Simulation summary

- beta-Si3N4 (space group P63/m), temperature: 300, bands: hse06, carriers: electrons, doping: 19: strained cells' levels (r2SCAN, without spin-orbit coupling) electron deformation potential 9.9 eV
- Y2CBr2 (space group P-3m1): strained cells' levels (r2SCAN, without spin-orbit coupling) electron deformation potential 3.1 eV